{"formula": "SiAs", "sg": "I4mm", "xc": "GAM", "unit cell volume (Z = 2) [Å³]": 74.18}
{"formula": "NiZnGe", "sg": "Imma", "xc": "PET-OMat-S (machine-learned potential)", "unit-cell volume [Å³]": 184.5, "number of atoms in the cell": 12}
{"formula": "M-type LuTaO4", "xc": "SevenNet-l3i5 (machine-learned potential)", "unit-cell volume (Z = 4) [Å³]": 288.1}
{"formula": "Cd2Hg2SeTe2S", "sg": "Cm", "xc": "SevenNet-0+D3(BJ) (machine-learned potential)", "volume of the unit cell [Å³]": 987.4, "number of formula units Z": 4}
{"formula": "Ba3Al2Ge4", "sg": "C2/m", "xc": "r2SCAN meta-GGA", "unit-cell volume (Z = 2) [Å³]": 528.5, "volume per atom [Å³]": 29.36}
{"formula": "PtIn", "sg": "P6/mmm", "xc": "r2SCAN+rVV10", "cell volume V [Å³]": 121.6, "number of formula units Z": 3}
{"formula": "Sr6ZnBi2", "sg": "P-62m", "xc": "DFT (PBEsol)", "unit-cell volume [Å³]": 334.8, "number of formula units Z": 1, "volume per atom [Å³]": 37.20}
{"formula": "Co3Ni", "sg": "P63/mmc", "xc": "r2SCAN meta-GGA", "unit cell volume [Å³]": 84.80, "number of formula units Z": 2, "volume per atom [Å³]": 10.60}
{"formula": "D019 YAl3", "sg": "P63/mmc", "xc": "DFT (PBEsol)", "unit cell volume [Å³]": 153.3, "number of atoms in the cell": 8, "volume per atom [Å³]": 19.17}
{"formula": "HfZrTi2O8", "sg": "Pm", "xc": "PET-OMAD-S (machine-learned potential)", "cell volume V [Å³]": 221.5, "number of formula units Z": 1}
{"formula": "BaCaSiO3(CN2)", "sg": "Cc", "xc": "PBE0", "cell volume [Å³]": 1724, "number of formula units Z": 12}
{"formula": "Nb3Al2Mo4", "sg": "P-3m1", "xc": "DFT (PBEsol)", "cell volume V [Å³]": 144.2, "number of atoms in the cell": 9}
{"formula": "RhPtNiAl3", "sg": "P4mm", "xc": "DFT-LDA", "volume of the unit cell (6 atoms) [Å³]": 76.57}
{"formula": "MoCrO4", "sg": "Cmmm", "xc": "SevenNet-l3i5 (machine-learned potential)", "remark": "doubtful: it relaxed to a cell whose proportions differ from the given one's by over 8%", "unit-cell volume [Å³]": 133.8, "number of formula units Z": 2}
{"formula": "cubic antiperovskite Ti3TlN", "xc": "DFT-LDA", "unit cell volume (Z = 1) [Å³]": 69.90}
{"formula": "Na8Zn2Tl3In3", "sg": "R3m", "xc": "r2SCAN meta-GGA", "unit cell volume (hexagonal axes) [Å³]": 1151, "number of formula units Z": 3}